Calculations on Mo1 N2 Nb1 (space group P3̄m1) with PBEsol yield a cell volume V of 40.55 Å³, a number of atoms in the cell of 4 and a volume per atom of 10.14 Å³.

Calculations on S1 Se1 Sr2 (space group P4/mmm) with SevenNet-l3i5+D3(BJ) (machine-learned potential) yield a unit cell volume of 114.0 Å³ and a number of formula units Z of 1.